compound & space group & case & functional & net spin moment [Bohr magnetons per atom] \\
\hline
ZrSeS2 & P2_1/m & - & r2SCAN+rVV10 & 0.00 \\
TaW3C4 & P-6m2 & - & r2SCAN & 0.00 \\
rubidium tetrachlorocadmate (Rb2CdCl4) & I4/mmm & - & r2SCAN & 0.00 \\
LaAuAl & Imm2 & - & r2SCAN & 0.00 \\
Tl4GeS4 & Cc & - & r2SCAN+rVV10 & 0.00 \\
CrFeGa2 & P4/mmm & +0.8% uniaxial strain along [110] & PBE & 0.00 \\
NaTl2GaF6 & Fm-3m & - & r2SCAN & 0.00 \\
Gd2Co3B6 & Cmmm & - & r2SCAN & 0.00 \\
Li3Ce2Hg9 & P-4m2 & - & PBE & 0.00 \\
Ni3CdBiS2 & R-3m & - & PBEsol & 0.00 \\
Cs2CaSnCl6 & Fm-3m & - & r2SCAN+rVV10 & 0.00 \\
Cs3AuSn4 & Pmmn & - & r2SCAN & 0.00 \\
Ba2MgCd2As4 & C2/m & - & r2SCAN+rVV10 & 0.00 \\
GdAlF6 & R-3 & - & r2SCAN & 0.88 \\
SrEuSe4 & P4/nbm & - & r2SCAN & 1.17 \\
Ir5PtBe4 & P4/mmm & - & r2SCAN & 0.00 \\
BaMg4Cd4 & I4/mmm & - & PBEsol & 0.00 \\
CeMg4As4 & C2/m & - & PBE & 0.00 \\
VNbO4 & Cmmm & at 4 GPa & AM05 & 0.30 \\
RbInCrF4 & Cm & - & r2SCAN & 0.00 \\
perovskite rubidium manganese fluoride & - & - & r2SCAN+U & 0.00 \\
CaTiN2 & P2_1/c & - & PBE & 0.00 \\
LiTlHPO3 & P3 & - & r2SCAN+rVV10 & 0.00 \\
CsRbO & R-3m & - & vdW-DF3-opt2 & 0.00 \\